First-principles data

formula	space group	method	result
CuNi2RhSc4	R-3m	r2SCAN	volume of the conventional unit cell (hexagonal axes, Z = 3) 389.0 Å³
hexagonal trilithium phosphide	-	r2SCAN	volume of the conventional unit cell (Z = 2) 117.0 Å³
S2SeZr2	C2/m	r2SCAN	unit cell volume 430.2 Å³; number of formula units Z 4
dinickel boride	I4/mcm	PBEsol	cell volume V (12 atoms) 102.0 Å³
CuZnSi2O6	R3	SevenNet-l3i5 (machine-learned potential)	volume of the unit cell (hexagonal axes, Z = 3) 276.5 Å³
Al5ZnO8	F-43m	MACE-MPA-0 (machine-learned potential)	volume of the unit cell 532.5 Å³; number of formula units Z 4
CaSi2	I41/amd	HSE06	unit-cell volume 246.1 Å³; number of formula units Z 4; volume per atom 20.51 Å³
GdI6Li3	C2/m	r2SCAN	volume of the unit cell 696.6 Å³; number of atoms in the cell 20